Calculated properties

* SnCl$_4$·2H$_2$O [Pbcn]: r2SCAN+rVV10 shifted to the HSE06 gap refractive index at 589 nm for light polarized along a 1.79, refractive index along the b axis at 589 nm 1.68, index of refraction for c-polarized light (589 nm) 1.75
* BaO$_{13}$S$_4$ [C2/c], electrons in the conduction band: r2SCAN with spin–orbit coupling maximum PF/τ at 300 K 3.6 ×10¹⁰ W/(m K² s), maximum PF/τ at 600 K 8.3 ×10¹⁰ W/(m K² s), maximum PF/τ at 900 K 11 ×10¹⁰ W/(m K² s)
* EuGa$_3$Mg [I$\bar{4}$m2]: DFT (r2SCAN) CIELAB lightness L* 79, a* coordinate in CIELAB color space -1, color parameter b* -1, CIELAB chroma C* 1
* BiSb$_3$Y$_4$ [Pm$\bar{3}$m], neutral Sb-on-Bi antisite defect, 32-atom host supercell, chemical potentials taken from the elemental phases: SevenNet-l3i5+D3(BJ) (machine-learned potential) E$_f$ -0.62 eV
* BaZn [Pnma]: SevenNet-l3i5 (machine-learned potential) (remark: doubtful: it relaxed to a cell whose proportions differ from the given one's by over 8%) volume per atom 36.1 Å3/atom
* Ru$_7$W(0001) slab [P$\bar{6}$m2]: RPA, on RPBE's structures E$_{ads}$^RPA(CO) -1.63 eV
* Hf2ZrIr3 [Cmmm]: DFT (r2SCAN) minimum hafnium–iridium bond distance d$_{min}$ 2.78 Å, minimum zirconium–iridium bond distance d$_{min}$ 2.82 Å
* quartz (silicon(IV) oxide) [P3$_2$21], Mg substitutional on Si neighboring a N substitutional on O: hybrid DFT (HSE06) (remark: Mg_Si–N_O(-3) may not be converged; Mg_Si–N_O can rearrange into a lower defect) magnetic moment (q = -3) 0 μ_B
* AgCdCuS$_4$Sn [I$\bar{4}$]: PET-MAD-S 1.6 (machine-learned potential) lowest zone-centre optic mode frequency (negative when imaginary) 43.50 cm^-1
* Ba4SnAs4 [P42/nmc], (110) surface: the study of adsorption in HSE06+D4 (starting from r2SCAN+rVV10's structures) HSE06+D4 adsorption energy of oxygen 0.16 eV, HSE06+D4 adsorption energy of sulfur -1.11 eV, HSE06-D4 adsorption energy of O relative to that of S 1.27 eV
* diphosphorus triselenide (P$_2$Se$_3$) [P$\bar{3}$m1]: MACE-MPA-0+D3(BJ) (machine-learned potential) lowest zone-centre optic mode frequency (negative when imaginary) 70.33 cm^-1
* Au$_9$Cu$_2$Fe [P4/mmm]: EAM (force field) volume per atom 15.6 Å3/atom
* Ac$_2$S$_2$Te [P$\bar{3}$m1]: r2SCAN+rVV10 m$_e$* (DOS) 0.99 mₑ, CB effective density of states at 300 K 2.5e+19 cm^-3, E$_{CB2}$ − E$_{CB1}$ 1.09 eV, effective hole mass 0.78 mₑ, m$_h$* (DOS) 0.75 mₑ, hole effective density of states (Nv) at 300 K 1.6e+19 cm^-3
* O$_5$Pt$_3$Rh [Pmm2]: DFT (r2SCAN) ΔH$_f$ -0.58 eV atom⁻¹
* AgCaF$_6$In [P4$_2$nm], valence-band holes: HSE06 with spin–orbit coupling maximum PF/τ at 300 K 24 ×10¹⁰ W/(m K² s), maximum PF/τ at 600 K 22 ×10¹⁰ W/(m K² s), maximum PF/τ at 900 K 18 ×10¹⁰ W/(m K² s)
* MoS$_2$Se$_6$W$_3$ [P3m1], for T = 600 K: r2SCAN+rVV10 median heat-carrier speed in the least thermally conductive direction 1.3 km s⁻¹, median τ$_{ph}$ (heat carriers, lowest-κ direction) 120 ps
* HgP$_2$Rb$_4$ [R$\bar{3}$m]: DFT (r2SCAN) CBM effective mass 0.30 mₑ
* K$_2$STe$_2$Ti [C2/c]: r2SCAN+rVV10 calculated E$_g$^dir (with SOC) 0.83 eV
* BeZnGe2As4 [I-4], +6.75% shear strain between [100] and [001]: hybrid DFT (HSE06) calculated lowest direct bandgap 1.177 eV, elastic strain energy 19.06 meV/atom, stress in shear 4.269 GPa
* half-Heusler PdSnZr: DFT (r2SCAN) phonon free energy at 50 K 28 meV/atom, phonon free energy at 100 K 24 meV/atom, phonon free energy at 200 K 5 meV/atom, phonon free energy at 298 K -26 meV/atom, phonon free energy at 600 K -163 meV/atom, phonon free energy at 1000 K -405 meV/atom
* Pd$_3$V$_2$(0 0 1) slab [Cmcm], 8.7 Å thin film: MS-B86bl average DOS within approximately ±0.2 eV of the Fermi level 1.082 states/eV per atom
* ordered Zr$_{0.25}$Ti$_{0.75}$N [Pm$\bar{3}$m], dilute O substitutional on N: DFT (r2SCAN) (remark: with a chemical potential of -2.92 eV for the replaced atom) solution energy relative to the elemental solute -4.83 eV
* C$_3$Hf$_2$Ta [Pnma]: DFT (r2SCAN) shear modulus 218 GPa, Young's modulus of elasticity 518 GPa
* N$_3$PuY$_2$ [C2/m]: DFT (r2SCAN) volume per atom 14.8 Å3/atom
* Eu$_3$InO [Pm$\bar{3}$m], dilute solid solution of tellurium: r2SCAN+rVV10 (remark: it replaces In) ΔH$_{soln}$ (at solute saturation) -0.12 eV, solute-induced volume change -3.2 Å³ per solute atom
* clinobarylite (BaBe$_2$O$_7$Si$_2$), missing Si atom: r2SCAN with HSE06 band edges (remark: further charges may be stable) (-1/-2) double acceptor level above the valence band 3.22 eV, (-1/-2) double acceptor level below the conduction band 4.42 eV, (-2/-3) triple acceptor level above the valence band 4.19 eV, (-2/-3) triple acceptor level below the conduction band 3.44 eV, (-3/-4) transition level above the valence band 4.28 eV, (-3/-4) transition level below the conduction band 3.35 eV
* Nb4AuIn [Cmmm]: DFT (r2SCAN) elastic constant C$_{11}$ 234 GPa, elastic constant C$_{12}$ 119 GPa, elastic constant C$_{13}$ 148 GPa, elastic constant C$_{22}$ 272 GPa, elastic constant C$_{23}$ 93.9 GPa, elastic constant C$_{33}$ 252 GPa
* CaGa$_3$La [Cmcm]: DFT (r2SCAN) average interband ε₂ between 800 and 2500 nm 21
* EuNaO$_4$Si [Pnma]: r2SCAN shifted to the HSE06 gap lowest photon energy with direct absorption coefficient α$_{dir}$ ≥ 1 μm⁻¹ 3.52 eV, calculated offset of the absorption onset above the band gap 0.10 eV, lowest photon energy with direct absorption coefficient α$_{dir}$ ≥ 10 μm⁻¹ 3.61 eV, absorption coefficient at 589 nm from direct transitions 0.00 per μm, ideal solar cell efficiency for a 0.5 μm thick absorber with direct absorption only 1.2 %
* In$_3$SbSe$_2$ [I4/mmm], +2.4% uniaxial strain parallel to [110]: MACE-MPA-0 (machine-learned potential) lowest zone-centre optic mode frequency (negative when imaginary) -37.08 cm^-1
* rubidium metaborate (RbBO$_2$) [R$\bar{3}$c], valence-band holes: HSE06 with spin–orbit coupling (remark: The holes are so heavy that they may hop rather than move in bands, which the calculation assumes) thermopower at 900 K for a doping level of 1e+18 cm⁻³ 805 uV/K, thermopower at 900 K for a doping level of 1e+19 cm⁻³ 607 uV/K, thermopower at 900 K for a doping level of 1e+20 cm⁻³ 408 uV/K, thermopower at 900 K for a doping level of 1e+21 cm⁻³ 205 uV/K
* BaGePdSn$_2$ [I4mm]: DFT (r2SCAN) volume per atom 25.3 Å3/atom